Computed values

r2SCAN+U predicts that Na₂BaPuCl₈ (space group P2/m, No. 10) has a plutonium site moment of 3.87 Bohr magnetons. r2SCAN+rVV10 gives SbAs₂ (space group C2/m, No. 12) a free-carrier plasma energy without interband screening of 1.86 eV, an unscreened plasma energy (minimum over polarisation directions) of 1.54 eV, an energy of the lowest plasmon mode of 17.73 eV, a total solar absorptance of an opaque surface of 42 %, a luminous transmittance of a 10 nm thick film of 15 % and a spectral width of the hyperbolic regime of 0.00 eV. r²SCAN gives La₅Zn₂Te (space group I4/mcm, No. 140) (remark: metallic, and in good metals electrons carry most of the heat) a K/G of 2.15, a longitudinal elastic wave velocity (vl) of 3.17 km s⁻¹, a transverse sound velocity of 1.70 km s⁻¹, an average elastic wave velocity vm of 1.90 km s⁻¹, a Debye temperature of 180 K and a theoretical minimum κL of 0.37 W m⁻¹ K⁻¹. PET-OMAD-S (machine-learned potential) predicts that MoPtCu (space group P6̄m2, No. 187) has a lowest zone-centre optic mode frequency (negative when imaginary) of 83.88 cm^-1. r2SCAN+U gives Cs₂BaCo₂O₆ (space group C2/m, No. 12) a cell volume per atom of 21.7 A^3/atom. r2SCAN+D4 gives GeSiSe₃ (space group C2/m, No. 12) a calculated density of 4.40 g/cc and an energy above the lowest-energy combination of other phases of 59 meV atom⁻¹. CHGNet 0.3.0 (machine-learned potential) gives Hf₂ZrTiO₈ (space group Cmm2, No. 35) (-2.4% equibiaxial strain in (001)) a strain energy per atom of 14.87 meV atom⁻¹ and an average of the two in-plane principal stresses (tension taken as positive) of -8.084 GPa. r2SCAN shifted to the HSE06 gap+SOC gives CsAgPb₂Cl₆ (space group P1, No. 1) a refractive index at 589 nm in a direction 30° from the b axis of 2.06, a n (λ = 589 nm, E at 23° to a) of 2.12 and an index of refraction at 589 nm for light polarized 37° from the c-axis of 2.14. r²SCAN predicts that Pd₈Al (space group I4/mmm, No. 139) has a 589 nm reflectivity of 67.56 %, a n(589 nm) of 2.190, an extinction coefficient κ (λ = 589 nm) of 4.103, a n(193 nm) of 1.022 and an extinction coefficient κ (λ = 193 nm) of 1.605. HISS gives C₁₄H₁₂N₂S₄ (space group P1̄, No. 2) a calculated band gap of 1.95 eV. r²SCAN gives the (0001) face of Pt₂ZrAl (space group P6₃/mmc, No. 194) (terminated by Zr over Pt) a work function Φ of 2.75 eV. r²SCAN gives Os₁₁IrSi₁₂ (space group P3, No. 143) a cell volume per atom of 13.5 A^3/atom. HSE06+SOC gives CB electrons in Ba(C₂H₂O₄)(C₂O₄)·2H₂O (space group C2/c, No. 15) (remark: The electrons are so heavy that they may hop rather than move in bands, which the calculation assumes) a S (300 K, doping 1e+18 cm⁻³) of -775 μV K⁻¹, a S (300 K, doping 1e+19 cm⁻³) of -576 μV K⁻¹, a S (300 K, doping 1e+20 cm⁻³) of -377 μV K⁻¹ and a S (300 K, doping 1e+21 cm⁻³) of -172 μV K⁻¹. HSE gives Pb7Bi4Te11Se2 (space group C2/m) a calculated band gap of 1.05 eV. r²SCAN gives SrNb₃O₇N (space group Cm, No. 8) an energy separation between the two highest valence bands of 0.75 eV. r²SCAN predicts that Ti2Cu3Ni (space group Cmmm) (remark: without LO-TO splitting) has a maximum zone-center phonon frequency (no LO-TO splitting) of 263 cm^-1.